DFT results

LaSnBi3 (Pbcm) by r²SCAN+rVV10 => ΔH_f -0.45 eV atom⁻¹
tetragonal PtNiCuAl₃ (P4mm, #99) by AM05 => ΔH_f -0.59 eV atom⁻¹
monoclinic UTe₂I₂ (C2/m, #12) by r²SCAN+rVV10 => ΔH_f -0.88 eV atom⁻¹
Cu2ZnGeSe3Te (Cm) by GAM => ΔH_f -0.20 eV atom⁻¹
C26H22CuN4O10 (P-1) by r²SCAN+rVV10 => ΔH_f -0.22 eV atom⁻¹
orthorhombic HgUO₄ (Cmmm, #65) by r²SCAN+rVV10 => ΔH_f -2.31 eV atom⁻¹
tetragonal Ti₂NiGe₂ (P-4m2, #115) by r2SCAN => ΔH_f -0.64 eV atom⁻¹
orthorhombic Rb₂Bi(IO₃)₅ (Aem2, #39) by r2SCAN => ΔH_f -0.73 eV atom⁻¹